Calculated properties

Crystal	Symmetry	Functional	Absolute difference between majority- and minority-spin VBM energies [eV]	Opposite-spin CBM relative to the overall CBM [eV]
SrPtPuO$_6$	P$\bar{3}$1c, no. 163	r²SCAN	0.27	0.62
Li2NpF8	I4/mmm	r²SCAN+U	0.59	0.83
SrCo2(AsO4)2	R-3	r²SCAN+U	0.26	0.19
Ni$_2$Mn$_3$Fe(PO$_4$)$_6$	P1, no. 1	r²SCAN+U	0.84	0.38
KEu$_2$I$_5$	P2$_1$/c, no. 14	r²SCAN+rVV10	2.50	0.42
CuSc2(P2O7)2	P21/c	r²SCAN+U	0.10	2.96
AgCu$_2$PuCl$_8$	P$\bar{1}$, no. 2	r²SCAN+U+rVV10	0.08	0.19
Gd3TaO7	Cmcm	r²SCAN	0.36	0.10